DFT results

- SrW2O6 (Pnma), (201) surface: DFT-r2SCAN E_surf 1.2 J m-2
- BaPdSi2 (Pmmn, No. 59), (010) surface, Si-terminated, with BaPd beneath: DFT-r2SCAN E_surf 1.0 J m-2
- Tb5Fe12Sb7 (P4/mmm, No. 123), (001) surface: DFT-r2SCAN E_surf 0.4 J m-2
- ScZrSi (P4/nmm, No. 129), (100) surface, 8.0 Å film: r2SCAN+rVV10 E_surf 1.8 J m-2
- ZnBe3Te4 (P-43m, No. 215), (100) surface: DFT-r2SCAN E_surf 0.6 J m-2
- Nb4GaC3 (P63/mmc), (10-12) surface: DFT-r2SCAN E_surf 2.4 J m-2
- Au3InGaSb (P21/m, No. 11), (001) surface, 8.1 Å film: MACE-MPA-0 (machine-learned potential) E_surf 0.5 J m-2
- LaRh2Sn4 (Pnma, No. 62), (101) surface, Sn-terminated, with Sn, Sn and 2 La beneath: DFT-r2SCAN E_surf 1.1 J m-2